Calculated properties

According to r²SCAN, the interface between VCoSi and AlGaN2(0001) has an interface energy E_int of 2.52 J m-2.

According to r²SCAN, the interface between CoSi2 and Si(111) has an interface energy E_int of 0.64 J m-2.

According to r²SCAN, the interface between NiZn and InAs(001) has an interface energy E_int of 0.98 J m-2.

According to r²SCAN, NiSi2 on In2AsP(001) has an interface energy E_int of 0.99 J m-2.